Computed values

CaZnSe2 in P3m1, no. 156 by GGA-PBEsol => C44 -4.50 GPa
L12 Pt3Sn in Pm-3m, no. 221, at 12 GPa by GGA-PBEsol => C44 102.2 GPa, ν_H 0.366, longitudinal wave speed c_L in a polycrystal 4.634 km s⁻¹, polycrystalline shear wave velocity 2.128 km s⁻¹, Debye temperature (elastic) 287.2 K
TaNbC2 in P-6m2, no. 187 by PET-OMAD-S (machine-learned potential) => C44 80.26 GPa, ν_H 0.304, longitudinal wave speed c_L in a polycrystal 6.234 km s⁻¹, polycrystalline shear wave velocity 3.311 km s⁻¹, Debye temperature (elastic) 490.4 K
tetragonal CsO2 in I4/mmm by PET-OMAD-S (machine-learned potential) => C44 1.39 GPa, ν_H 0.383
AlB2-type tantalum diboride in P6/mmm, no. 191 by PET-OMat-S (machine-learned potential) => C44 223.7 GPa, ν_H 0.221, longitudinal wave speed c_L in a polycrystal 6.781 km s⁻¹, polycrystalline shear wave velocity 4.058 km s⁻¹, Debye temperature (elastic) 637.7 K; vs experiment: Debye temperature = 545 K
rock-salt NbC in Fm-3m, at 6 GPa by DFT-LDA => C44 190.1 GPa, ν_H 0.227, longitudinal wave speed c_L in a polycrystal 9.109 km s⁻¹, polycrystalline shear wave velocity 5.411 km s⁻¹, Debye temperature (elastic) 810.9 K; vs experiment: NbC (NaCl type, Fm-3m) at ambient pressure: Debye temperature = 637 K (298 K, diffraction, X-ray Debye-Waller factors); NbC (cubic, Fm-3m) at ambient pressure: Poisson's ratio = 0.22 (293 K); NbC (rock salt, Fm-3m) at ambient pressure: C44 = 150 GPa (single crystal)
GaAl2P2Sb in P3m1, no. 156 by GGA-PBEsol => C44 34.02 GPa, ν_H 0.267, H_V (empirical estimate) 6.048 GPa, longitudinal wave speed c_L in a polycrystal 5.832 km s⁻¹, polycrystalline shear wave velocity 3.288 km s⁻¹, Debye temperature (elastic) 383.1 K
LiNi2Si in Fm-3m by GGA-PBEsol => C44 125.5 GPa, ν_H 0.315, longitudinal wave speed c_L in a polycrystal 6.475 km s⁻¹, polycrystalline shear wave velocity 3.368 km s⁻¹, Debye temperature (elastic) 515.8 K